Computed values

Formula & Symmetry & Case & Theory & Remark & Result \\
\hline
AgAu$_{6}$Bi & P4/mmm, No. 123 & - & r²SCAN & - & plasma frequency 5.70 eV; rms Fermi velocity 8.86 ×10⁵ m/s; resistivity times mean free path 14.1 ×10⁻¹⁶ Ω m²; lowest plasma frequency 5.60 eV; highest plasma frequency 5.75 eV; resistivity times mean free path along best axis 14.0 ×10⁻¹⁶ Ω m² \\
YOBr/SnSe$_{2}$ van der Waals heterostructure & - & - & r2SCAN+rVV10 & - & binding energy 11.0 meV/Å²; spacing 3.56 Å; interface dipole -0.0655 eV \\
ZrSeTe & C2/m, No. 12 & +1.6% [010] uniaxial strain, lateral dimensions fixed & r2SCAN+D3(BJ) & - & mean distance to the nearest neighbour 2.760 Å; shortest distance from Zr to its first shell of neighbours 2.686 Å; longest distance from Zr to its first shell of neighbours 2.928 Å \\
GaAl$_{3}$P$_{2}$As$_{2}$ & Pmm2, No. 25 & - & r²SCAN & without LO-TO splitting & top optical phonon 448 cm-1 \\
Hf2TcB2 & P4/mbm, No. 127 & (211) surface plane & r²SCAN & - & work function 3.99 eV \\
CaNbVO$_{6}$ & P1, No. 1 & - & HLE17 & - & median energy of the optical transitions 5.740 eV \\
BaSr$_{2}$Ge$_{3}$O$_{9}$ & P-1, No. 2 & absolute temperature 300 K & r²SCAN & - & lattice thermal conductivity 1.6 W/(m K); isotopically pure lattice thermal conductivity 1.6 W/(m K); lattice thermal conductivity in 100 nm grains 1.3 W/(m K); lattice thermal diffusivity 0.76 mm²/s; isochoric heat capacity 2.07 MJ/(m³ K); heat capacity weighted anharmonic linewidth percent of frequency 2.8 \\
KPu$_{2}$I$_{6}$ & P-31m, No. 162 & - & r2SCAN+U & - & volume 48.5 Å³/atom \\